DFT results

r²SCAN+rVV10 predicts that Pb₂SBr₂ (P3̄m1, #164) has a magnetic moment of 0.00 μB per formula unit.
r2SCAN predicts that Sc₃CuSiS₇ (P6₃, #173) has a magnetic moment of 0.00 μB per formula unit.
r2SCAN predicts that Na2Zr(PO4)2 (P-3) has a magnetic moment of 0.00 μB per formula unit.
PBEsol gives SnPO3F (Cc) a magnetic moment of 0.00 μB per formula unit.
r²SCAN+rVV10 gives CoMn₃Sb₅ (P6₃/mmc, #194) a magnetic moment of 12.48 μB per formula unit.
r2SCAN gives Ba8SiO6 (I4/mmm) a magnetic moment of 0.00 μB per formula unit.
LDA predicts that IrYC (P4/mmm, #123) has a magnetic moment of 0.00 μB per formula unit.
HSE06 gives Ag₃Ti (P6₃/mmc, #194) (remark: other calculations of this phase find no net moment) a magnetic moment of 2.07 μB per formula unit.
r²SCAN+U predicts that MnClF (Pmn2₁, #31) has a magnetic moment of 0.00 μB per formula unit.
r2SCAN gives CuMn₂Re₇ (P6̄m2, #187) a magnetic moment of 0.00 μB per formula unit.
mBEEF predicts that MnFeAu4Zn2 (P4/mmm) (remark: another spin order may be lower) has a magnetic moment of 7.47 μB per formula unit.
HSE06 predicts that GeSi (R-3m) has a magnetic moment of 0.00 μB per formula unit.
PBEsol gives Ni₂Fe₃Mn₂ (I4mm, #107) (remark: doubtful: the cells may be in different spin or electronic states, so their differences needn't come from the stated change; another spin order may be lower) a magnetic moment of 3.13 μB per formula unit.
revPBE predicts that olivine-type lithium cobalt phosphate (remark: other calculations of this phase find no net moment) has a magnetic moment of 3.00 μB per formula unit.
r²SCAN+rVV10 predicts that W₂Ti₉O₂₄ (C2, #5) has a magnetic moment of 0.00 μB per formula unit.
HSE06 predicts that TiCs₂Cl₄ (Cmcm, #63) has a magnetic moment of 0.00 μB per formula unit.